Calculated properties

Formula	Space group	System	Method	Remark	Result
VW2Si6	Immm	at 4 GPa	r2SCAN meta-GGA	-	near-Fermi-level density of states (DOS, window half-width ≈ 0.2 eV) 0.280 states/eV per atom
PaCs₂I₈	C2/m, monoclinic	-	r2SCAN+rVV10	-	net spin moment 0.01 μB/atom
Sc3Rh2Ga9	Immm	-	r2SCAN meta-GGA	-	imaginary dielectric function ε_2 (interband only) at 0.5 eV 26; imaginary dielectric function ε_2 (interband only) at 0.75 eV 25; imaginary dielectric function ε_2 (interband only) at 1 eV 34; imaginary dielectric function ε_2 (interband only) at 1.25 eV 28; imaginary dielectric function ε_2 (interband only) at 1.5 eV 36; imaginary dielectric function ε_2 (interband only) at 2 eV 28
Ga₃Ta₄Zr₂C₃	C2/c, monoclinic	-	r2SCAN meta-GGA	-	heat of formation -0.72 eV/atom
Co₂Ca₃O₇	Cmc2₁, orthorhombic	-	r2SCANh	-	heat of formation -2.16 eV/atom
scheelite-type YVO4	I41/a	interstitial V	DD-RSH-CAM	-	ε(0/-1) − E_v 4.86 eV
PtIrHfSc	F4̄3m, cubic	-	r2SCAN meta-GGA	-	calculated E_g (with SOC) 0.00 eV
MgSO₄	I4₁/amd, tetragonal	(100) slab, 9.9 Å film	HSE06 hybrid DFT	-	⟨d_NN⟩ 1.585 Å; film thickness t from the outermost nuclear positions 8.975 Å; shortest interatomic contact 1.449 Å
GaRbH₂	Pnma, orthorhombic	at 300 K	r2SCAN meta-GGA	-	frequency at 50% cumulative lattice thermal conductivity for 100 nm grains 50 cm⁻¹; frequency at 90% cumulative lattice thermal conductivity for 100 nm grains 221 cm⁻¹
Bi₄Ni₄Hf₃	I4̄2m, tetragonal	Hf vacancy, site 4d at 0 0.5 0.25	r2SCAN with HSE06 band edges	further charges may be stable	no. of unpaired e⁻ (charge -1) 3; no. of unpaired e⁻ (charge -3) 1; no. of unpaired e⁻ (charge -4) 0.00
Cu₂AgHf₃	P4/mmm, tetragonal	-	r2SCAN meta-GGA	-	ρλ figure of merit for c-axis transport 22.87 10⁻¹⁶ Ω m²
GaBa₂SbO₆	Fm3̄m, cubic	at 300 K	r2SCAN meta-GGA	-	frequency at 50% cumulative lattice thermal conductivity 81 cm⁻¹; frequency at 90% cumulative lattice thermal conductivity 263 cm⁻¹